crystal, space group, case, functional, result, lab value
beta-Mg2Si, -, [111] axis strained uniaxially by +0.8%, PBEsol on HSE06 bands+SOC, "isotropically averaged electron mobility μ_e at room temperature 494.4 cm² V⁻¹ s⁻¹; μ_e along the stress axis at room temperature 594.0 cm² V⁻¹ s⁻¹; mean transverse electron mobility (⊥ to the loading axis, 300 K) 444.6 cm² V⁻¹ s⁻¹; 300 K hole mobility μ_p, avg. over crystal directions 165.3 cm² V⁻¹ s⁻¹; μ_h along the stress axis at room temperature 84.20 cm² V⁻¹ s⁻¹; 300 K mobility of holes averaged over directions perpendicular to the stress 205.8 cm² V⁻¹ s⁻¹", "unstrained Mg2Si (CaF2 type, Fm-3m): electron mobility 406 cm²/(V s) (300 K); unstrained Mg2Si (antifluorite, Fm-3m): hole mobility 70 cm²/(V s) (298 K)"
TaNbB4, P6/mmm, -, r²SCAN, theoretical density 9.57 g/cm³; signed distance to the hull of all other phases (positive above) 32 meV atom⁻¹; cohesive energy (E_coh) 7.25 eV per atom; DOS at the Fermi level 0.32 per eV per atom, -